Calculated properties

Q: What does PET-OMat-S (machine-learned potential) give for Pt2Ge (space group Pnma)?
A: The unit cell volume (12 atoms) is 192.3 Å³.

Q: What does r²SCAN+rVV10 give for CsCuBr3 (space group C2221)?
A: The volume of the unit cell (40 atoms) is 1198 Å³.

Q: What does DFT-r2SCAN give for K2MgHF3 (space group Immm)?
A: The volume of the unit cell is 205.0 Å³ and the number of formula units Z is 2.

Q: What does r²SCAN+rVV10 give for ZnMgLa2Te5 (space group Cmc2_1)?
A: The unit cell volume is 1075 Å³ and the number of formula units Z is 4.

Task: estimate the DFT (LDA) result for GeSb2SeTe3 (space group R3m).
Answer: unit-cell volume (hexagonal axes, Z = 3) 598.8 Å³

Q: What does DFT-PBEsol give for NiRhFeMo (space group I-4m2)?
A: The cell volume V is 99.90 Å³ and the number of atoms in the cell is 8.

Q: What does DFT-r2SCAN give for AlInSbBi (space group Pmm2)?
A: The unit-cell volume (4 atoms) is 134.8 Å³.

Q: What does DFT-r2SCAN give for Os3Th4 (space group I-43d)?
A: The unit-cell volume (28 atoms) is 693.0 Å³.

Task: estimate the r²SCAN+rVV10+SOC result for ordered Ta0.5Nb0.5P (space group Pmm2).
Answer: volume of the unit cell (8 atoms) 125.9 Å³

Task: estimate the DFT-r2SCAN result for Al2WO6 (space group P-31m).
Answer: unit cell volume 83.70 Å³ and number of formula units Z 1

Q: What does PET-OMat-S (machine-learned potential) give for SiC (space group Cm)?
A: The unit cell volume is 179.5 Å³ and the number of atoms in the cell is 16.

Q: What does vdW-DF3-opt1 give for Sr2PdGa3 (space group P-6m2)?
A: The volume of the unit cell (Z = 1) is 145.8 Å³.

Q: What does HSE06+D3 give for MgOCl (space group C2/m)?
A: The volume of the unit cell is 187.6 Å³, the number of atoms in the cell is 12 and the volume per atom is 15.64 Å³.

Q: What does r²SCAN+rVV10 give for Ba2NiZn (space group R3m)?
A: The unit cell volume (hexagonal axes, Z = 3) is 415.3 Å³ and the volume per atom is 34.61 Å³.

Q: What does DFT-PBE give for CuLa2Si (space group P4/mmm)?
A: The volume of the conventional unit cell is 99.71 Å³, the number of atoms in the cell is 4 and the volume per atom is 24.93 Å³.

Task: estimate the r²SCAN+D3 result for Zn2EuP2 (space group P-3m1).
Answer: conventional cell volume (Z = 1) 96.30 Å³

Task: estimate the DFT-r2SCAN result for Au2AgMg4 (space group R-3m).
Answer: conventional cell volume (hexagonal axes) 403.6 Å³ and number of formula units Z 3

Task: estimate the DFT-PBE result for B2 CoBe.
Answer: cell volume V (Z = 1) 17.40 Å³ and volume per atom 8.702 Å³

Q: What does r²SCAN+rVV10 give for Bi4HfYCa2 (space group P2/m)?
A: The cell volume (Z = 1) is 246.6 Å³ and the volume per atom is 30.83 Å³.

Q: What does r²SCAN+D4 give for ScBr3 (space group P6_3/mmc)?
A: The cell volume is 287.2 Å³ and the number of formula units Z is 2.

Q: What does DFT-HSE06 give for Y4CaSrO8 (space group F-43m)?
A: The conventional cell volume (56 atoms) is 906.3 Å³.

Q: What does r²SCAN+rVV10 give for YLiRb2Cl6 (space group Fm-3m)?
A: The cell volume V (Z = 4) is 1077 Å³ and the volume per atom is 26.92 Å³.

Q: What does DFT-r2SCAN give for Bi2Te3 (space group R-3m)?
A: The volume of the conventional unit cell (hexagonal axes, Z = 3) is 504.4 Å³.

Q: What does r²SCAN+rVV10 give for Sn2Cr2S5 (space group Pc)?
A: The cell volume V is 1488 Å³ and the number of atoms in the cell is 72.

Task: estimate the DFT-PBE result for CuSmBaSe3 (space group Cmcm).
Answer: cell volume V 647.5 Å³ and number of atoms in the cell 24

Task: estimate the r²SCAN+rVV10 result for CsCl-type ZnRh.
Answer: unit cell volume 26.30 Å³ and number of atoms in the cell 2

Task: estimate the DFT-r2SCAN result for GaSc4YN6 (space group Cm).
Answer: unit cell volume (Z = 2) 283.3 Å³

Q: What does r²SCAN+U give for VMnCsO4 (space group F-43m)?
A: The conventional cell volume is 614.9 Å³ and the number of atoms in the cell is 28.

Q: What does DFT-r2SCAN give for Mo2AlB2 (space group I-4m2)?
A: The cell volume (20 atoms) is 221.2 Å³ and the volume per atom is 11.06 Å³.

Q: What does DFT-r2SCAN give for PbIn2HgCl4 (space group C2/m)?
A: The cell volume V is 480.0 Å³ and the number of atoms in the cell is 16.

Task: estimate the DFT-r2SCAN result for Ni2MgP2 (space group I4/mmm).
Answer: cell volume 131.0 Å³ and number of formula units Z 2

Task: estimate the r²SCAN+rVV10 result for CdSbS2Cl (space group Pnma).
Answer: unit cell volume 465.4 Å³ and number of atoms in the cell 20